Computed values

Crystal & Symmetry & Method & Result \\
\hline
Pd2Pt8Cu & C2/m & r2SCAN & formation energy relative to the convex hull 83 meV per atom; E_coh 5.22 eV per atom; total density of states (TDOS) at EF 1.23 per eV per atom; γ_bare 32.0 mJ/(mol K²); D_calc 17.68 g/cm3; formation energy E_f calculated with spin–orbit coupling (SOC) 0.015 eV per atom \\
ZrGeF6 & #13 & r2SCAN+rVV10 & heat capacity at 50 K and constant volume 32.0 J/(mol K); heat capacity at 100 K and constant volume 81.6 J/(mol K); heat capacity at 200 K and constant volume 143.2 J/(mol K); heat capacity at 298 K and constant volume 169.6 J/(mol K); heat capacity at 600 K and constant volume 191.2 J/(mol K); heat capacity at 1000 K and constant volume 196.0 J/(mol K) \\